First-principles data

Within hybrid DFT (HSE06), C14H20N2O10 [P-1] is found to have a calculated band gap of 3.73 eV.